WMoS$_2$Te$_2$ (Pm, No. 6) was studied in TM (remark: doubtful: it includes the strain energy of another functional's geometry), where its E$_f$ equals -0.6 eV/atom. MnCoNiAl (F$\bar{4}$3m, No. 216) was studied in r2SCAN+SOC, where its Mn orbital magnetic moment (spin quantization axis along a) equals 0.009 Bohr magnetons, its Co orbital magnetic moment (spin quantization axis along a) equals 0.033 Bohr magnetons and its Ni orbital magnetic moment (spin quantization axis along a) equals 0.025 Bohr magnetons. Within r²SCAN, SrBeUN$_3$ (P2$_1$/m, No. 11) is found to have a net magnetic moment μ of 0.0 Bohr magnetons per atom. Within optB86b-vdW, AgGaTe$_2$ (I$\bar{4}$2d, No. 122) is found to have a theoretical bandgap of 0.2 eV. Experimentally, it has a band gap of 1.32 eV (chalcopyrite, direct). Within r²SCAN, Zr$_2$CoRu (P4/mmm, No. 123) is found to have a second-order elastic constant C$_{11}$ of 294 GPa, a second-order elastic constant C$_{12}$ of 97.7 GPa, a second-order elastic constant C$_{13}$ of 99.0 GPa, a second-order elastic constant C$_{33}$ of 269 GPa, a second-order elastic constant C$_{44}$ of 64.6 GPa and a second-order elastic constant C$_{66}$ of 65.0 GPa. A defect pair of Fe on the Ga site and Sc on the Ga site (Fe$_{Ga}$–Sc$_{Ga}$) in wurtzite GaN (P6$_3$mc, No. 186) was studied in r²SCAN, where its E$_b$ (energy cost of separating the pair) for Fe$_{Ga}^{0}$ + Sc$_{Ga}^{0}$ → (Fe$_{Ga}$–Sc$_{Ga}$)$^{0}$ equals 0.06 eV and its E$_b$ (energy cost of separating the pair) for Fe$_{Ga}^{-}$ + Sc$_{Ga}^{0}$ → (Fe$_{Ga}$–Sc$_{Ga}$)$^{-}$ equals 0.13 eV. Ho2O3 (P-3m1) was studied in r²SCAN, where its 5d-projected electron count per Ho site in the occupied bands equals 1.2, its occupied Ho 5d band centre relative to the VBM equals -2.47 eV, its 2p-projected electron count per O site in the occupied bands equals 4.9 and its occupied O 2p band centre relative to the VBM equals -1.78 eV. Within r²SCAN, MoSb$_2$ (C2/m, No. 12) is found to have a rigidity modulus of 73 GPa and an elastic modulus of 180 GPa. Within r2SCAN+U, BaV$_4$O$_9$ (P2/c, No. 13) is found to have a Ba a-axis RMS displacement at 298 K of 0.107 angstrom, a root mean square displacement (RMSD) of Ba along the crystallographic b axis at 298 K of 0.098 angstrom, an rms thermal displacement of Ba atoms parallel to c at 298 K of 0.117 angstrom, a V a-axis RMS displacement at 298 K of 0.077 angstrom, a root mean square displacement (RMSD) of V along the crystallographic b axis at 298 K of 0.063 angstrom and an rms thermal displacement of V atoms parallel to c at 298 K of 0.064 angstrom. A neutral In vacancy in InGaN2 (I-42d) (In-rich) was studied in r²SCAN, where its formation energy without structural relaxation equals 6.56 eV and its change in total magnetic moment equals 3 Bohr magnetons. Within GGA-PBEsol, ScAu4In (Cmmm) is found to have a lowest zone-center optical phonon frequency (negative if imaginary) of 26.73 1/cm, an electron-phonon coupling parameter of 0.283 and an electronic mean free path at T = 300 K of 11.24 nm. Within GFN1-xTB (tight binding), Al$_4$NP$_2$As (P$\bar{4}$m2, No. 115) is found to have a C$_{44}$ of 38.67 GPa, a ν$_{VRH}$ of 0.308, an empirically estimated Vickers hardness of 4.871 GPa, a polycrystalline longitudinal elastic wave velocity v$_l$ of 6.415 km s⁻¹, a transverse acoustic velocity v$_T$ in polycrystalline form of 3.378 km s⁻¹ and a Debye temperature Θ$_D$ from the average sound velocity of 421.4 K. Ca$_6$ZrSe$_8$ (Fm$\bar{3}$m, No. 225) was studied in HSE, where its lowest zone-center optical phonon frequency (negative if imaginary) equals 76.53 1/cm. InAlS$_2$ (Cm, No. 8) was studied in SCAN (remark: doubtful: it includes the strain energy of another functional's geometry), where its E$_f$ equals -1.0 eV/atom. MgZn$_3$S$_2$Se$_2$ (Pm, No. 6) was studied in r²SCAN, where its mean Zn–neighbor distance (4 nearest neighbors) equals 2.408 angstrom. Within HSE, the In$_{0.25}$Ga$_{0.75}$N-on-GaN(0001) heterointerface is found to have a VBM of In$_{0.25}$Ga$_{0.75}$N relative to GaN of 0.21 eV and a CBM of In$_{0.25}$Ga$_{0.75}$N relative to GaN of -0.60 eV. NaP$_4$N$_7$ (C2/c, No. 15) was studied in r²SCAN, where its hole mass parallel to the c-axis equals 0.77 mₑ, its m$_h$* (⊥ bc plane) equals 14 mₑ and its hole effective mass along [010] equals 18 mₑ. Within LDA, B5P2As2Sb (R3m) is found to have an average volume per atom of 13 Å³/atom. Within r²SCAN, Sr$_2$MnNbO$_6$(100) (I4/m, No. 87) (top layer 2 O, then Sr$_2$MnNbO$_2$) is found to have a local moment on the manganese atoms nearest the surface of 2.97 Bohr magnetons. 4H-ZnS (P6$_3$mc, No. 186) was studied in r²SCAN, where its E_above_hull equals 0.0 meV/atom, its cohesive energy of the solid equals 3.19 eV/atom and its calculated density equals 4.13 g/cm^3. Experimentally, ZnS (phase not stated) has a cohesive energy of 145.8 kcal/mol and a density of 4.079 g/cm³ (300 K). La$_2$Ag$_2$O$_2$TeSe (P4mm, No. 99) was studied in HSE06+SOC, where its intrinsic thermopower at 900 K with a scattering rate proportional to the density of states equals -858 uV/K. FePd5 (R32) was studied in r²SCAN, where its saturation magnetization equals 0.66 T and its spin polarisation P(E$_F$) equals -56 %. Ta$_2$CSi (Pmc2$_1$, No. 26) was studied in GGA-PBEsol, where its lowest zone-center optical phonon frequency (negative if imaginary) equals 49.76 1/cm, its electron-phonon coupling parameter equals 0.646 and its electronic mean free path at T = 300 K equals 3.542 nm. Within r2SCAN with HSE06 band edges, Dy on Ca's site in Ca3Cu2Zn2As4 (P-3m1) (site 1a at 0 0 0, in the growth that favours it most) is found to have a ΔE$_f$(q = +1) with the Fermi energy at the VBM of 0.71 eV and a ΔE$_f$(q = 0) with the Fermi energy at the VBM of 1.31 eV.